Computed values

Heusler Ni₂MnSn; r²SCAN; total spin moment 4.38 μB per formula unit
RbI₂Cl [No. 123]; rev-vdW-DF2; total spin moment 0.00 μB per formula unit
Ta₃Se [No. 133]; r²SCAN+rVV10; total spin moment 0.00 μB per formula unit
ZrNbSn [I4/mmm]; PBEsol; total spin moment 0.00 μB per formula unit